Simulation summary

crystal & space group & system & functional & remark & result & measured \\
\hline
Ag$_2$SrCaMg$_2$Si$_2$N$_6$ & C2 & - & HSE06 hybrid DFT & - & mean distance from the Ag site to its 3 nearest neighbours 2.347 Å & - \\
NaFeAlH$_6$ & P312 & - & r2SCAN+rVV10 & - & volume 8.7 Å³ per atom & - \\
FeRu & P6$_3$/mmc & - & GGA-PBEsol & - & largest atomic moment 1.30 μB; magnetisation 0.00 T; size of the spin polarisation at Fermi level 0.00 %; lead of parallel spins over the best other order -27 meV per magnetic atom & - \\
MnCoAs & Pnma & (100) surface & r2SCAN meta-GGA & - & work function 3.71 eV & - \\
PbS & Pm-3m & holes & r2SCAN + SOC & The undoped crystal's own electrons and holes change the coefficient by 10 μV/K or more up to 10²¹ per cm³ at 300 K, up to 10²¹ at 600 K and up to 10²¹ at 900 K, and the second set's often at heavier doping and lower temperature too. Those values hang on the overlap, and on giving electrons and holes the same relaxation time. r2SCAN can close a real gap. HSE06 gives these bands no gap & highest power factor over relaxation time (300 K) 36 ×10¹⁰ W/(m K² s); highest power factor over relaxation time (600 K) 100 ×10¹⁰ W/(m K² s); highest power factor over relaxation time (900 K) 150 ×10¹⁰ W/(m K² s) & - \\
Sr6Fe(CN2)2N3 & P21212 & - & r2SCAN meta-GGA & - & energy above hull 0.0 meV/atom; cohesive energy 4.87 eV/atom; density 4.16 g/cm³ & - \\
PbHfS$_3$ & R3c & - & LMBJ & - & computed band gap 1.84 eV & - \\
MnAu$_3$Ga & P2$_1$/m & in the ferromagnetic phase & HSE06 hybrid DFT & - & computed band gap 0.00 eV & - \\
RhPt$_3$B$_2$ & C2/m & - & r2SCAN meta-GGA & - & interband ε2 (0.5 eV) 61; interband ε2 (0.75 eV) 26; interband ε2 (1 eV) 16; interband ε2 (1.25 eV) 15; interband ε2 (1.5 eV) 20; interband ε2 (2 eV) 16 & - \\
amorphous Zr$_{0.76}$Al$_{0.18}$Si$_{0.06}$O$_{1.91}$ & - & - & r2SCAN with HSE06's shift & a learned potential made the glass & computed Tauc gap 5.180 eV; refractive index at 633 nm 2.085 & - \\
Cd$_3$BeS$_4$ & I-42m & - & r2SCAN meta-GGA & - & highest phonon frequency 518 cm-1; highest longitudinal phonon frequency at gamma 518 cm-1; mean phonon frequency 223 cm-1; Debye temperature of the mean phonon frequency 427 K; widest phonon gap 139 cm-1; zero point energy 41.4 meV/atom & - \\
Sc3Pt2 & R-3 & - & r2SCAN meta-GGA & - & interband ε2 (3 eV) 8.8; interband ε2 (5 eV) 8.8 & - \\
hexagonal GaS & - & relaxed from P63/mmc & DD-RSH-CAM & - & computed smallest direct gap 3.107 eV & smallest direct gap 3.1 eV (hexagonal layered) \\
LaYPt4In2 & P-6m2 & - & r2SCAN meta-GGA & - & energy of formation -1.04 eV per atom & - \\
W$_3$Se$_4$S$_2$ & P-6m2 & - & r2SCAN+rVV10 & - & hole mass (in the ab plane) 0.71 m_e; hole mass (along c) 1.6 m_e & - \\
rock-salt HfN & - & +2% (111) biaxial strain, out-of-plane dimension fixed & r2SCAN meta-GGA & - & mean distance to the nearest neighbour 2.293 Å; shortest distance from Hf to its first shell of neighbours 2.293 Å; longest distance from Hf to its first shell of neighbours 2.293 Å & - \\